- tetragonal Rh₄Zn₃As (P4/mmm): r2SCAN+rVV10 formation energy -0.49 eV/atom
- rhombohedral BiSc(BO₃)₂ (R3̄), substitutional Sn impurity at the Bi site: r2SCAN with HSE06 band edges emission width at 300 K (electron capture at charge 0) 0.75 eV
- triclinic Bi₄(P₂Se₆)₃ (P1̄), substitutional I impurity at the Se site, Wyckoff 2i, x = 0.39, y = 0.83, z = 0.93, growth conditions giving the defect its lowest formation energy: r2SCAN+rVV10 with HSE06 band edges (remark: further charges may be stable) formation energy with Fermi level in mid gap 1.27 eV
- tetragonal LaAu₂Zn₂ (I4/mmm), +1% strain applied along the [001] axis: r2SCAN lowest optical phonon at the zone centre (negative if imaginary) 52.43 cm⁻¹
- Ag5Sn2 (C2/c): r2SCAN plasma frequency 4.89 eV, rms Fermi velocity 7.84 ×10⁵ m/s, resistivity times mean free path 17.4 ×10⁻¹⁶ Ω m², lowest plasma frequency 4.54 eV, highest plasma frequency 5.22 eV, resistivity times mean free path along best axis 16.1 ×10⁻¹⁶ Ω m²
- Cd3Al2S5Se (R3): LDA (remark: doubtful: it includes the strain energy of another functional's geometry) formation energy -0.88 eV/atom
- Na2CdCl4 (Pbam), electrons: r2SCAN + spin-orbit coupling highest power factor over relaxation time (300 K) 2.7 ×10¹⁰ W/(m K² s), highest power factor over relaxation time (600 K) 7.5 ×10¹⁰ W/(m K² s), highest power factor over relaxation time (900 K) 13 ×10¹⁰ W/(m K² s)
- rhombohedral Zn₂Fe₃CrO₈ (R3̄m): r2SCAN+U vibrational free energy (50 K) 67 meV/atom, vibrational free energy (100 K) 66 meV/atom, vibrational free energy (200 K) 59 meV/atom, vibrational free energy (298 K) 45 meV/atom, vibrational free energy (600 K) -36 meV/atom, vibrational free energy (1000 K) -198 meV/atom